According to rev-vdW-DF2, monoclinic yttrium monocarbide (YC) (C2/m) has a sliding energy barrier of 9.80 meV/Å^2 and an energy barrier for interlayer sliding at the more resistant gap if two exist of 9.80 meV/Å^2.
At the r2SCAN+rVV10 level, InGaSe3 (R3m) shows a sliding energy barrier of 2.12 meV/Å^2.
At the r2SCAN+U+rVV10 level, orthorhombic CrOF (Pmmn) shows a sliding energy barrier of 14.44 meV/Å^2 and an energy barrier for interlayer sliding at the more resistant gap if two exist of 14.44 meV/Å^2.